DFT results

At the r²SCAN level, LiIn<sub>3</sub>P<sub>2</sub>Se<sub>2</sub> (space group P-4m2, tetragonal) shows a density of 4.564 g cm⁻³, a ⟨d<sub>NN</sub>⟩ of 2.549 angstrom, a lattice parameter a of 4.174 angstrom, a length of lattice vector c of 11.93 angstrom and a mean distance between the lithium site and the 4 closest atoms of 2.541 angstrom.

At the r²SCAN level, Mg<sub>2</sub>Ir<sub>2</sub>P (space group P4/mbm, tetragonal) shows a ρ × λ (worst axis) of 17.1 ×10⁻¹⁶ Ω m².

According to r²SCAN, Ti<sub>2</sub>C (space group Fd-3m, cubic) (face: (1 0 0)) has a minimum surface energy among terminations of the (100) plane of 2.07 J/m2 and a work function Φ of the (100) surface (lowest-energy termination) of 3.82 eV.

At the r2SCAN+rVV10 level, fcc Cr shows a D(E) averaged from about 0.2 eV below to about 0.2 eV above E<sub>F</sub> of 1.690 states/eV per atom, a mean Fermi velocity ⟨v<sub>F</sub>⟩ of 3.309 10⁵ m/s and an energy relative to bcc of 464.6 meV per atom.

According to r²SCAN, HgAl<sub>2</sub>PbBr<sub>4</sub> (space group C2/m, monoclinic) has a V/N of 33.8 Å³/atom.

According to r2SCAN+rVV10, Na<sub>2</sub>TlAsS<sub>4</sub> (space group Pmn2<sub>1</sub>, orthorhombic) has a mean net atomic charge of Na from Bader analysis of 0.86 e, a mean net atomic charge of Tl from Bader analysis of 0.61 e, a mean net atomic charge of As from Bader analysis of 1.20 e and a mean net atomic charge of S from Bader analysis of -0.89 e.

At the r²SCAN level, BaPd<sub>4</sub>P<sub>2</sub> (space group P4<sub>2</sub>/mnm, tetragonal) shows a ρ × λ (worst axis) of 17.4 ×10⁻¹⁶ Ω m².

According to r2SCAN+rVV10, ZrTaSe<sub>4</sub> (space group C2/m, monoclinic) has a ρ × λ (worst axis) of 198 ×10⁻¹⁶ Ω m².

According to r²SCAN, Ca3CuAl3Si2 (space group P-62m) has a phonon-limited basal-plane resistivity at 300 K of 45.50 μΩ cm, a phonon-limited resistivity along the c axis at 300 K of 50.95 μΩ cm, a dimensionless electron–phonon coupling λ<sub>el</sub>-ph of 0.292 and an electron mean free path λ (300 K) of 10.67 nm.

According to r²SCAN, Sc<sub>2</sub>Mn<sub>12</sub>P<sub>7</sub> (space group P-6, hexagonal) has a V/N of 13.1 Å³/atom.

According to r²SCAN, Sc<sub>8</sub>ThSi<sub>2</sub>S<sub>9</sub> (space group C2/m, monoclinic) has a V/N of 21.1 Å³/atom.

According to r²SCAN, Zr<sub>6</sub>RuTe<sub>2</sub> (space group P-62m, hexagonal) has a superconducting Tc (mu* = 0.10) of 3.0 K and a superconducting Tc (mu* = 0.16) of 1.3 K.